Calculated properties

- monoclinic Ag7Ga3 in C2/m: GGA-PBEsol conventional cell volume 327.5 Å³, number of atoms in the cell 20